First-principles data

r2SCAN meta-GGA gives Ir3Co4Pt (P4mm) (remark: another spin order may be lower) a magnetic moment of 9.89 μB per formula unit.

r2SCAN meta-GGA gives Pt2NiGa (I4/mmm) (remark: the magnetic order is undecided) a net magnetic moment of 0.00 μB per formula unit.

r²SCAN+D4 predicts that AuIrTe4 (P2/m) has a M_tot per f.u. of 0.00 Bohr magnetons.

r²SCAN+rVV10 gives NdBi15SbOSe10 (Pm) (remark: 4f moments left out) a net magnetic moment of 0.00 μB per formula unit.